formula  space group  system  experiment  theory  remark  result
rock-salt ErSb  Fm3̄m  conduction electrons  -  r2SCAN + spin-orbit coupling  The undoped crystal's own electrons and holes change the coefficient by 10 μV/K or more up to 10²⁰ per cm³ at 300 K, up to 10²¹ at 600 K and up to 10²¹ at 900 K, and the second set's often at heavier doping and lower temperature too. Those values hang on the overlap, and on giving electrons and holes the same relaxation time. r2SCAN can close a real gap. In the DFT code and without spin-orbit coupling, HSE06 gives these bands no gap  absolute Seebeck coefficient S(T = 300 K) at doping level N = 1e+18 cm⁻³ -7 μV K⁻¹; absolute Seebeck coefficient S(T = 300 K) at doping level N = 1e+19 cm⁻³ -7 μV K⁻¹; absolute Seebeck coefficient S(T = 300 K) at doping level N = 1e+20 cm⁻³ -7 μV K⁻¹; absolute Seebeck coefficient S(T = 300 K) at doping level N = 1e+21 cm⁻³ -10 μV K⁻¹
orthorhombic ordered Mg₂.₇₅Zn₂.₂₅Ag  Cmmm  -  -  r2SCAN meta-GGA  -  Bader partial charge averaged over Mg sites 1.54 e; Bader partial charge averaged over Ag sites -1.32 e; Bader partial charge averaged over Zn sites -1.30 e
trirutile ZnSb₂O₆  -  -  density = 6.75 g/cm³ (tetragonal, C4 type)  r2SCAN meta-GGA  -  shear modulus μ 96.4 GPa; E-modulus 249 GPa; Poisson's ratio σ 0.29; volumetric mass density 6.60 g cm⁻³; bulk modulus under hydrostatic loading 193 GPa; elastic anisotropy index Aᵁ 1.2
ordered Hf₀.₅Zr₀.₅O₂  P1̄  conduction electrons  -  r2SCAN + spin-orbit coupling  -  absolute Seebeck coefficient S(T = 900 K) at doping level N = 1e+18 cm⁻³ -746 μV K⁻¹; absolute Seebeck coefficient S(T = 900 K) at doping level N = 1e+19 cm⁻³ -547 μV K⁻¹; absolute Seebeck coefficient S(T = 900 K) at doping level N = 1e+20 cm⁻³ -351 μV K⁻¹; absolute Seebeck coefficient S(T = 900 K) at doping level N = 1e+21 cm⁻³ -167 μV K⁻¹
rock-salt MgS  Fm3̄m  -  electronic permittivity = 5.11 (rock-salt)  HSE06+D3  -  ε_inf 4.98
orthorhombic TlFe₂S₂  Cmcm  -  -  r2SCAN meta-GGA  -  formation energy relative to the convex hull 19 meV/atom; crystal binding energy relative to isolated atoms 3.94 eV per atom; volumetric mass density 6.43 g cm⁻³; formation enthalpy with spin-orbit coupling -0.442 eV per atom
monoclinic Na₂Cr(AsO₄)(CO₃)  P2₁/m  -  -  HSE06 hybrid DFT  -  magnitude of the largest Cr magnetic moment within atomic spheres 2.48 Bohr magnetons
tetragonal Ca₂CoRu₃Ge₄  P4̄m2  -  -  r2SCAN meta-GGA  -  density of states at the Fermi level 0.57 per eV per atom
monoclinic La₆Bi₂As₃Te  C2/m  -  -  r2SCAN+rVV10  -  mean atoms-in-molecules (AIM) basin volume for La 24.0 Å³; mean atoms-in-molecules (AIM) basin volume for Bi 44.9 Å³; mean atoms-in-molecules (AIM) basin volume for As 36.9 Å³; mean atoms-in-molecules (AIM) basin volume for Te 42.8 Å³
orthorhombic ordered BaTe₀.₅S₀.₅  Pmmn  -  -  r2SCAN+rVV10  -  ratio of bulk to shear moduli (K/G) 1.74; vl 3.75 km/s; transverse speed of sound 2.14 km/s; average elastic wave velocity vm 2.38 km/s; Debye temperature 211 K; amorphous limit of the lattice thermal conductivity 0.40 W m⁻¹ K⁻¹
monoclinic Ba₃Ca₂Si₂N₆  C2/c  -  -  r2SCAN meta-GGA  -  volumetric mass density 4.69 g cm⁻³; signed distance to the hull of all other phases (positive above) -36 meV/atom; crystal binding energy relative to isolated atoms 4.95 eV per atom
monoclinic ScZr₂As₃  C2/m  -  -  r2SCAN meta-GGA  -  Bader partial charge averaged over Sc sites 1.62 e; Bader partial charge averaged over Zr sites 1.64 e; Bader partial charge averaged over As sites -1.63 e
SrPb3Se4  I4/mmm  -  -  r2SCAN+rVV10  -  occupation n_6s per Pb atom 1.9; normalized first moment of the occupied Pb 6s projected density of states about the VBM -7.45 eV; occupation n_6p per Pb atom 1.6; occupation n_4p per Se atom 4.8; normalized first moment of the occupied Se 4p projected density of states about the VBM -2.25 eV
orthorhombic ordered Cs₂CdSn₀.₅Si₀.₅  Amm2  -  -  DFT-LDA  -  calculated bandgap energy 0.21 eV
PdSe2  P21/c  -3% biaxial strain in the (010) plane  -  r2SCAN+rVV10  -  calculated minimum vertical band gap 0.587 eV
monoclinic Sn₂OF₅  C2/m  -  -  the Bethe-Salpeter equation for an X-ray absorption spectrum (on r2SCAN's bands)  -  Bethe–Salpeter O 1s photoabsorption cross section at the lowest-energy peak 3.08 Mb
monoclinic C₁₃H₁₂F₂N₂O₄  Pc  -  -  HSE06 hybrid DFT  -  calculated smallest valence-to-conduction band separation at the same k-point 4.41 eV; calculated fundamental gap including spin–orbit effects 4.05 eV
tetragonal Zn₃P₂S₈  P4̄n2  conduction electrons  -  r2SCAN + spin-orbit coupling  -  absolute Seebeck coefficient S(T = 300 K) at doping level N = 1e+18 cm⁻³ -529 μV K⁻¹; absolute Seebeck coefficient S(T = 300 K) at doping level N = 1e+19 cm⁻³ -333 μV K⁻¹; absolute Seebeck coefficient S(T = 300 K) at doping level N = 1e+20 cm⁻³ -151 μV K⁻¹
trigonal KLaHgBr₆  P3̄1c  -  -  r2SCAN+rVV10  -  Bader partial charge averaged over K sites 0.86 e; Bader partial charge averaged over La sites 2.03 e; Bader partial charge averaged over Hg sites 0.80 e; Bader partial charge averaged over Br sites -0.61 e
tetragonal RhPt  I4₁/amd  -  -  r2SCAN meta-GGA  -  ε2^inter(0.5 eV) 166; ε2^inter(0.75 eV) 83; ε2^inter(1 eV) 58; ε2^inter(1.25 eV) 46; ε2^inter(1.5 eV) 38; ε2^inter(2 eV) 25
triclinic ordered Sr₀.₅Ca₀.₅Ta₂Si₄O₁₄  P1  -  -  r2SCAN meta-GGA  -  volume per atom 14.1 Å³ per atom
tetragonal LaNiRhSbAs  P4/nmm  -  -  r2SCAN meta-GGA  -  EFG tensor eigenvalue Vzz for La -4.36 ×10²¹ V/m²; (Vxx − Vyy)/Vzz at the La site 0.00; magnitude of the La quadrupole coupling constant 21.7 MHz; highest La NQR frequency 4.65 MHz; EFG tensor eigenvalue Vzz for Ni -0.20 ×10²¹ V/m²; (Vxx − Vyy)/Vzz at the Ni site 0.00
Cd4ZnSe5  R3m  Se vacancy, site 3a at 0 0 0.45  -  r2SCAN+rVV10 with HSE06 band edges  further charges may be stable  (2+/0) charge transition level above the VBM 1.10 eV; (2+/0) charge transition level below the CBM 0.47 eV
trigonal ordered Ba₀.₅Sr₀.₅Ga₂O₄  P3̄1m  -  -  r2SCAN meta-GGA  -  volume per atom 14.6 Å³ per atom